{"compound": "Sr₄IrO₆", "space_group": "R3̄c, rhombohedral", "system": "Ag incorporated on the Ir sublattice, on 1 of 4 sublattice sites", "method": "vdW-DF2", "remark": "doubtful: the moment doesn't fit the electron count, so bands are partly filled on this k-mesh", "net μ_spin per cell [Bohr magnetons]": 4.209, "maximum local spin moment [Bohr magnetons]": 0.794}
{"compound": "Mg₂Cd₂S₃Se", "space_group": "R3m, rhombohedral", "system": "Au incorporated on the Cd sublattice (next to 1 S and 3 Se), on 1 of 8 sublattice sites", "method": "r²SCAN", "remark": "doubtful: the moment doesn't fit the electron count, so bands are partly filled on this k-mesh", "net μ_spin per cell [Bohr magnetons]": 0.778, "maximum local spin moment [Bohr magnetons]": 0.174}
{"compound": "B1 InN", "system": "neutral Co interstitial defect, calculated in a cell of 32 atoms", "method": "LDA", "net μ_spin per cell [Bohr magnetons]": 1.016, "maximum local spin moment [Bohr magnetons]": 0.815}
{"compound": "FrKCl₂", "space_group": "R3̄m, rhombohedral", "system": "Ba incorporated on the K sublattice, on 1 of 7 sublattice sites", "method": "DD-RSH-CAM", "remark": "doubtful", "net μ_spin per cell [Bohr magnetons]": 1}
{"compound": "antiperovskite Sr₃NBi", "system": "Ge incorporated on the N sublattice, on 1 of 7 sublattice sites", "method": "HSE06", "remark": "doubtful", "net μ_spin per cell [Bohr magnetons]": 0.500, "maximum local spin moment [Bohr magnetons]": 0.218}
{"compound": "SrV2O5", "space_group": "P21/m", "system": "neutral V vacancy, 32-atom cell", "method": "vdW-DF-cx", "remark": "doubtful: the moment doesn't fit the electron count, so bands are partly filled on this k-mesh", "net μ_spin per cell [Bohr magnetons]": 1.902, "maximum local spin moment [Bohr magnetons]": 0.828}
{"compound": "trirutile Ta₂VO₆", "system": "C incorporated on the O sublattice (site 1 of 2), on 1 of 24 sublattice sites", "method": "OFR2", "remark": "not the ground state", "net μ_spin per cell [Bohr magnetons]": 9.999, "maximum local spin moment [Bohr magnetons]": 2.247}
{"compound": "FePt6Cu", "space_group": "Fm-3m", "system": "neutral Fe-on-Cu antisite, 32-atom cell", "method": "LDA", "remark": "not the ground state; doubtful", "net μ_spin per cell [Bohr magnetons]": 19.28}
{"compound": "MgMnBi₂S₄Br₂", "space_group": "C2/m, monoclinic", "system": "As incorporated on the S sublattice (4-fold site), on 1 of 12 sublattice sites", "method": "PBEsol+U", "remark": "not the ground state", "net μ_spin per cell [Bohr magnetons]": 14, "maximum local spin moment [Bohr magnetons]": 4.578}
{"compound": "Fe₂TiO₅", "space_group": "C2/c, monoclinic", "system": "Ta incorporated on the Ti sublattice, on 1 of 4 sublattice sites", "method": "LDA+U", "net μ_spin per cell [Bohr magnetons]": 0.987, "maximum local spin moment [Bohr magnetons]": 4.085}
{"compound": "2H delafossite AgAlO₂", "system": "Nb incorporated on the Ag sublattice, on 1 of 8 sublattice sites", "method": "PBEsol", "remark": "doubtful: the moment doesn't fit the electron count, so bands are partly filled on this k-mesh", "net μ_spin per cell [Bohr magnetons]": 1.752, "maximum local spin moment [Bohr magnetons]": 0.876}
{"compound": "Nb2MoVS8", "space_group": "P-6m2", "system": "P substituting for S (site 2 of 4), 1 in 24", "method": "HSE06+D3(BJ)", "remark": "doubtful", "net μ_spin per cell [Bohr magnetons]": 8.806}